compound; symmetry; system; functional; result
TiNi2Pt; Cmcm; -; r²SCAN; "reflectance (450 nm) 64 %; reflectance (550 nm) 63 %; reflectance (633 nm) 65 %; reflectance (650 nm) 65 %"
Ta₂MoN₃; R32; +1% [0001] uniaxial strain; HSE06; "density of states within about 0.2 eV of the Fermi level 0.326 states/eV per atom; energy relative to the unstrained cell 2.443 meV/atom; uniaxial stress, positive in tension 7.200 GPa"
LiF(100)/Bi₂Se₃(0001); -; -; r²SCAN+rVV10; "work of separation 0.209 J/m²; shortest distance across 3.09 Å; interface dipole 0.00727 eV"
Ti₃Pt₂CoAl₃; P6̄2m; -; HSE06; formation energy -0.81 eV/atom
Fe₂CoNiPt₂; Fdd2; -; r²SCAN; "largest atomic moment 3.22 μB; magnetisation 1.45 T; size of the spin polarisation at Fermi level 57 %; lead of parallel spins over the best other order 59 meV per magnetic atom"
K₃Al₂(PO₄)₃; Pna2₁; -; r²SCAN; "mean Bader basin volume (K) 20.6 Å³; mean Bader basin volume (Al) 3.5 Å³; mean Bader basin volume (P) 2.8 Å³; mean Bader basin volume (O) 18.5 Å³"
KTlBr₂; R3̄m; -; SOGGA11-X; bulk modulus 18 GPa
RbK3I4; P2/c; -; r²SCAN+rVV10; "mean Bader charge (Rb) 0.82 e; mean Bader charge (K) 0.83 e; mean Bader charge (I) -0.83 e"